Computed values

Au₂Ga₃ (#164)
functional: r2SCAN meta-GGA
nearest-neighbour bond length d(Au–Ga): 2.60 angstrom

SrCo₂(HAsO₄)(AsO₄)(OH)·H₂O (#14)
functional: r2SCAN+U
nearest-neighbour bond length d(H–O): 0.96 angstrom
nearest-neighbour bond length d(As–O): 1.67 angstrom
nearest-neighbour bond length d(Co–O): 2.01 angstrom
nearest-neighbour bond length d(Sr–O): 2.48 angstrom

PbSiO3 (P2/c)
functional: r2SCAN meta-GGA
nearest-neighbour bond length d(Si–O): 1.60 angstrom
nearest-neighbour bond length d(Pb–O): 2.26 angstrom

NbAl₁₂ (#204)
functional: r2SCAN meta-GGA
nearest-neighbour bond length d(Nb–Al): 2.75 angstrom

C₈H₁₂Cl₂O₄ (#14)
functional: r2SCAN+rVV10
nearest-neighbour bond length d(C–H): 1.09 angstrom
nearest-neighbour bond length d(C–O): 1.21 angstrom
nearest-neighbour bond length d(C–Cl): 1.78 angstrom